Calculated properties

Calculations on C$_{17}$H$_{13}$CuIN$_3$S (#2) with r2SCAN+rVV10 yield a mean Bader charge (N) of -1.32 e, a mean Bader charge (H) of 0.11 e, a mean Bader charge (Cu) of 0.59 e, a mean Bader charge (C) of 0.15 e, a mean Bader charge (S) of -0.12 e and a mean Bader charge (I) of -0.61 e. With HSE, we obtain for NaGa$_2$HfSiN$_5$ (#6) a computed least direct gap of 2.04 eV. With GGA-PBEsol, we obtain for Cu2Al2SO3 (Cm) (remark: doubtful: the gap is so narrow that the bands may be crossed or inverted) a computed smallest direct gap of 0.330 eV. Calculations on CeVBr$_6$ (#12) with r2SCAN+U+rVV10 yield a formation energy of -1.52 eV/atom. Calculations on RbKNaCuF$_6$ (#216) with LAK yield a volume of 14.0 Å³/atom. Calculations on MgZrAgAu (#216) with r²SCAN yield a states at Fermi level with spin-orbit coupling of 0.43 per eV per atom. Calculations on Cs$_3$SiF$_7$ (#127) with r²SCAN yield a formation energy of -3.33 eV/atom. Calculations on F$_{\mathrm{O}}$ in KLi$_4$NbO$_5$ (#2) (site 2i at 0.47 0.16 0.78, in the growth that favours it most) with r2SCAN with HSE06 band edges (remark: further charges may be stable) yield a formation energy with Fermi level at valence band top (charge +1) of -2.81 eV and a formation energy with Fermi level at valence band top (charge 0) of 1.51 eV. With r2SCAN+rVV10, we obtain for the anatase-structured TiO$_2$(101)–Cd(0001) interface (remark: this method failed a lab check: a work of adhesion's change between two substrates) a work of separation of 0.59 J/m², a work of adhesion (at most twice the metal's surface energy) of 0.59 J/m² and a contact angle of 73 degrees. Calculations on MgZnNiF6 (P-31c) with r2SCAN+U shifted to the HSE06 gap yield a refractive index at 589 nm (across c) of 1.51 and a refractive index at 589 nm (along c) of 1.49. Calculations on the WSi$_2$(110)/ML HfSe$_2$ junction with r2SCAN+rVV10 with HSE06 band edges (remark: this method failed a lab check: a barrier's change between two contacts, against spectra) yield an electron barrier of 0.235 eV and a hole barrier of 0.901 eV. Calculations on a small electron polaron in Ag$_2$GaAlS$_4$ (#82) with r²SCAN (remark: no self-trapped carrier was found) yield a trapping energy of 0.00 eV. With r2SCAN+U+rVV10, we obtain for K$_3$Cu$_2$Br$_7$ (#139) a width of hyperbolic range of 0.38 eV and a mean interband ε2 from 800 to 2500 nm of 6.0. With r²SCAN, we obtain for MgPd$_7$As$_2$Te$_2$ (#139) a shear modulus of 37.9 GPa, a Young's modulus of 102 GPa, a Poisson ratio of 0.34, a density of 8.53 g/cm³, a hydrostatic bulk modulus of 107 GPa and a universal anisotropy index of 0.79. With r²SCAN, we obtain for Sc6SbP3S2 (C2/m) a mean interband ε2 from 800 to 2500 nm of 5.4. Calculations on Hf$_2$Pd$_3$Cu$_4$ (#12) with r²SCAN yield an interband ε2 (0.5 eV) of 36, an interband ε2 (0.75 eV) of 30, an interband ε2 (1 eV) of 30, an interband ε2 (1.25 eV) of 22, an interband ε2 (1.5 eV) of 19 and an interband ε2 (2 eV) of 18. With r²SCAN, we obtain for CuBF$_4$ (#14) an elastic constant (C44) of 10.4 GPa, an elastic constant (C55) of 10.4 GPa, an elastic constant (C66) of 15.1 GPa, an elastic constant (C15) of -3.6 GPa, an elastic constant (C25) of 1.2 GPa and an elastic constant (C35) of -11.8 GPa. Calculations on La$_2$CoPd (#38) with r2SCAN + SOC yield an orbital moments (spins along a, Co) of 0.060 μB and an orbital moments (spins along b, Co) of 0.059 μB. Calculations on LaLi3Al2 (P6/mmm) (-0.5% uniaxial strain along [11-20]) with MACE-MPA-0 (machine-learned potential) yield an energy relative to the unstrained cell of -0.038 meV/atom and a uniaxial stress, positive in tension of 0.125 GPa. Calculations on NdCrO$_3$ (#62) with HSE yield an electronic permittivity of 4.82, a refractive index of 2.20, a birefringence of 0.022, a reflectance below the gap of 0.140 and an electronic polarisability of 7.72 Å³ per formula unit. With TM, we obtain for Rh$_3$Pt (#139) a density of states within about 0.2 eV of the Fermi level of 1.476 states/eV per atom and a mean Fermi velocity of 4.224 10⁵ m/s. With r2SCAN with HSE06 band edges, we obtain for V$_3$Si on Si(110), with segregated Al (remark: this method failed its lab check) an electron barrier of 0.42 eV and a hole barrier of 0.70 eV. With GGA-PBEsol, we obtain for Gd$_{\mathrm{Tb}}$ in Ba$_2$TbSbO$_6$ (#225) (1 in 4) a net spin moment of the cell of 25 μB and a largest spin moment on one atom of 6.744 μB. With r²SCAN, we obtain for La$_2$YAl$_2$ (#127) a wavelength (dip in reflectance) of 620 nm and a reflectance (dip in reflectance) of 47 %.